When Ba2ScZn3Sn4 (P-4m2) is calculated with r²SCAN, the rigidity modulus is 28.4 GPa, the E is 71.5 GPa, the Poisson's ratio ν is 0.26, the ρ_calc is 6.12 g/cc, the bulk modulus −V(∂P/∂V) is 49.1 GPa and the AU is 0.36.

When orthorhombic Mn3CoP2 (Pmc2_1) is calculated with r²SCAN, the rigidity modulus is 106 GPa, the E is 263 GPa, the Poisson's ratio ν is 0.24, the ρ_calc is 6.70 g/cc, the bulk modulus −V(∂P/∂V) is 165 GPa and the AU is 0.11.